Calculated properties

Within r2SCAN meta-GGA, FeCo₂ [I4/mmm, no. 139] is found to have a spontaneous magnetization of 2.26 T and a spin polarization P at the Fermi energy of -58 %.

La₅Rh₃Ga₂ [I2₁3, no. 199] was studied in r2SCAN meta-GGA, where its spontaneous magnetization equals 0.040 T and its spin polarization P at the Fermi energy equals 12 %.

Na₂AgCuCl₅ [Cmc2₁, no. 36] was studied in r2SCAN+U, where its spontaneous magnetization equals 0.056 T and its spin polarization P at the Fermi energy equals -100 %.

Ag₆SbF₁₂ [R-3, no. 148] was studied in r2SCAN meta-GGA, where its spontaneous magnetization equals 0.039 T and its spin polarization P at the Fermi energy equals -91 %.

Within r2SCAN+U, Li3Mn(PO4)2 [C2/c] is found to have a spontaneous magnetization of 0.34 T.

Sc₆IrGa₂ [Immm, no. 71] was studied in r2SCAN meta-GGA, where its spontaneous magnetization equals 0.018 T and its spin polarization P at the Fermi energy equals 12 %.

Within r2SCAN meta-GGA, La₂Ni₃IrP₄ [P-4m2, no. 115] is found to have a spontaneous magnetization of 0.093 T and a spin polarization P at the Fermi energy of 25 %.

Within r2SCAN meta-GGA, La₂MgAl₂ [Cmmm, no. 65] is found to have a spontaneous magnetization of 0.026 T and a spin polarization P at the Fermi energy of -19 %.

Within r2SCAN+U, LiNp₄O₁₂ [P-1, no. 2] is found to have a spontaneous magnetization of 0.044 T.

CsRb(O₂)₂ [C2/m, no. 12] was studied in r2SCAN meta-GGA, where its spontaneous magnetization equals 0.18 T.

Within r2SCAN meta-GGA, Co₂NiPd₆ [C2/m, no. 12] is found to have a spontaneous magnetization of 0.66 T and a spin polarization P at the Fermi energy of -65 %.

Within r2SCAN+U, Zn₂FeIrO₆ [P2₁/c, no. 14] is found to have a spontaneous magnetization of 0.35 T and a spin polarization P at the Fermi energy of 100 %.

Ce3Co11B4 [P6/mmm] was studied in r2SCAN meta-GGA, where its spontaneous magnetization equals 0.40 T. Measurements on it find a saturation moment per atom of 0.271 μB (20 K, neutron diffraction).

Mn₇SnN₂ [P4/mmm, no. 123] was studied in r2SCAN meta-GGA, where its spontaneous magnetization equals 0.23 T and its spin polarization P at the Fermi energy equals -20 %.

Na₂CaNpO₄ [P2/m, no. 10] was studied in r2SCAN+U, where its spontaneous magnetization equals 0.31 T.

Y₆PtSn₂ [P-62m, no. 189] was studied in r2SCAN meta-GGA, where its spontaneous magnetization equals 0.15 T and its spin polarization P at the Fermi energy equals 63 %.

Nb6MoCo [I4/mmm] was studied in r2SCAN meta-GGA, where its spontaneous magnetization equals 0.065 T and its spin polarization P at the Fermi energy equals 7 %.

BaMnF₆ [R-3, no. 148] was studied in r2SCAN+U, where its spontaneous magnetization equals 0.30 T.

Within r2SCAN meta-GGA, ZrPt₅Zn₄ [P4/mmm, no. 123] is found to have a spontaneous magnetization of 0.034 T and a spin polarization P at the Fermi energy of 5 %.

FeNi₁₂Al₃ [P4/mmm, no. 123] was studied in r2SCAN meta-GGA, where its spontaneous magnetization equals 0.54 T and its spin polarization P at the Fermi energy equals -55 %.

Within r2SCAN+U, Rb₂PbPuBr₈ [P2/m, no. 10] is found to have a spontaneous magnetization of 0.094 T.

EuHP₄O₁₂ [P-1, no. 2] was studied in r2SCAN meta-GGA, where its spontaneous magnetization equals 0.30 T.

Within r2SCAN meta-GGA, Cs3SrAs2O6 [P-3m1] is found to have a spontaneous magnetization of 0.043 T and a spin polarization P at the Fermi energy of -100 %.

Within r2SCAN+U, BaLaMnO₄ [I4mm, no. 107] is found to have a spontaneous magnetization of 0.46 T and a spin polarization P at the Fermi energy of 100 %.